DFT results

Crystal; Space group; Method; Energy above hull (E_hull) [meV atom⁻¹]; E_coh per atom [eV atom⁻¹]; N(EF) [per eV per atom]; Band-structure Sommerfeld coefficient γ_band [mJ/(mol K²)]; Crystallographic density Dx [g/cc]
La2Zn2In; Cmmm; r²SCAN; 22; 3.12; 0.89; 10.45; 6.71
Ti₂NiGa; P4/mmm; r²SCAN; 78; 4.64; 0.52; 4.92; 6.45